ordered W0.5Mo0.5Se0.5S1.5 (space group P-6m2, No. 187) by r2SCAN+rVV10 and r2SCAN → largest squared electromechanical coupling factor for thickness-shear vibration 0.1 %, maximum e_31,f of a clamped film 0.11 C/m2, energy harvesting figure of merit in the optimum orientation 0.09 GPa
BeV2O6 (space group C2) by DFT-HSE06 → computed band gap E_g 4.00 eV